formula; symmetry; method; N(E_F) [per eV per atom]
Ta6RhIr; Pm-3, No. 200; r²SCAN; 0.33
Nb2CrPt9; P4/mmm, No. 123; r²SCAN; 0.28